DFT results

Calculations on interstitial Rh in O3-NaRhO2 (R-3m) with r2SCAN with HSE06 band edges yield a zero phonon line (hole capture at charge 0) of 1.85 eV, a relaxation energy (hole capture at charge 0) of 0.24 eV, a mean phonon energy (hole capture at charge 0) of 38 meV, a lower bound on the Huang Rhys factor (hole capture at charge 0) of 6.3 and an emission peak if radiative (hole capture at charge 0) of 1.61 eV.
Calculations on Fe8Co2Si (C2/m) with r2SCAN+DMFT at 600 K with a fixed double counting, paramagnetic, with an assumed rate for phonons yield a resistivity at 600 K by DMFT of 99 μΩ cm and a paramagnet's Seebeck coefficient at 600 K by DMFT of -1 μV/K.
Calculations on Sr3Fe2(SeO3)6 (R-3c) (at 300 K) with r2SCAN+U yield a lattice thermal conductivity (a) of 2.3 W/(m K), a lattice thermal conductivity (b) of 2.3 W/(m K) and a lattice thermal conductivity (c) of 2.1 W/(m K).
With r2SCAN+rVV10, we obtain for C16H20O2 (P-1) a field gradient Vzz (O) of 16.7 ×10²¹ V/m², a field gradient's asymmetry (O) of 0.67, a quadrupole coupling size (O) of 10.4 MHz and a highest NQR line (O) of 2.90 MHz.
With r2SCAN, we obtain for LaRu2Ga2 (I4/mmm) an absorption of a small sphere in water (400 to 700 nm) of 14 μm²/μm³ and an absorption of a small sphere in water (700 to 1350 nm) of 4.0 μm²/μm³.
With HSE06, we obtain for BaLaCuS3 (Pnma) a calculated band gap of 2.12 eV.
Calculations on C18H16 (C2/c) with r2SCAN with spin–orbit coupling yield a valence spin splitting of 0.00 meV, a valence spin splitting coefficient α of 0.00 eV Å, a conduction spin splitting of 0.00 meV and a conduction spin splitting coefficient α of 0.00 eV Å.
Calculations on Rb2CoO3 (Cmce) with HSE06 yield a calculated least direct gap of 3.11 eV.
Calculations on C2H14N2O6P2 (P21/c) with r2SCAN+rVV10 yield a calculated band gap of 6.66 eV.
With HSE06, we obtain for hydrogen replacing nitrogen in amorphous Si40N40O20 (at.%) (site-averaged, electron reservoir at the VBM and atomic reservoirs of H2 and N2 molecules) (remark: this method failed its lab check in oxides; a learned potential made the glass; a lower structure may be missing) a formation energy (charge +2) of 0.45 eV, a formation energy (charge +1) of 2.04 eV, a formation energy (charge 0) of 3.46 eV and a formation energy (charge -1) of 7.25 eV.
With r2SCAN, we obtain for NaCa2AcO4 (I4/mmm) a nearest neighbours (Ac–O) of 2.47 Å, a nearest neighbours (Ca–O) of 2.47 Å and a nearest neighbours (Na–O) of 2.47 Å.
Calculations on GaGeSbSe (P3m1) with HSE06 yield a calculated least direct gap of 0.71 eV, a calculated band gap with spin-orbit coupling of 0.61 eV and a calculated least direct gap with spin-orbit coupling of 0.64 eV.
Calculations on LaCuZnFeO6 (Pc) with HSE06 yield a calculated least direct gap of 1.20 eV.
Calculations on Hf6MoPt (I4/mmm) with r2SCAN yield a unscreened plasma energy of free electrons of 3.51 eV, a least unscreened plasma energy over polarisations of 2.69 eV, a lowest plasmon of 16.99 eV, a sunlight absorbed by an opaque piece of 41 %, a daylight through a 10 nm film of 23 % and a width of hyperbolic range of 0.00 eV.
With r2SCAN, we obtain for Ag6MgF12 (R-3) a rms displacement at 298 K (Ag, c) of 0.093 Å, a rms displacement at 298 K (Ag, perpendicular to c) of 0.129 Å, a rms displacement at 298 K (Mg, c) of 0.088 Å, a rms displacement at 298 K (Mg, perpendicular to c) of 0.099 Å, a rms displacement at 298 K (F, c) of 0.134 Å and a rms displacement at 298 K (F, perpendicular to c) of 0.147 Å.
Calculations on N on O's site in MgZnO2 (P3m1) (site 1a at 0 0 0.61, in the growth that favours it most) with r2SCAN with HSE06 band edges yield a formation energy with Fermi level in mid gap of 2.62 eV.